DFT results

formula; symmetry; case; method; result
YPd4Cu6Au2; Cm; (100) surface, another cut; DFT (r2SCAN); surface energy 1.40 J/m²
NiCoP2S6; C2; -; r²SCAN+rVV10; "elastic constant (C44) 8.4 GPa; elastic constant (C55) 9.1 GPa; elastic constant (C66) 51.5 GPa; elastic constant (C15) 1.7 GPa; elastic constant (C25) -1.6 GPa; elastic constant (C35) 0.2 GPa"
Zr2InBi2; P4/mbm; -; r²SCAN+rVV10; "permittivity at 633 nm (ε1) 5.5; permittivity at 633 nm (ε2) 23"
CaY5P2S4; P-3m1; -; r²SCAN, from the optical spectrum; plasma energy of the free electrons 4.20 eV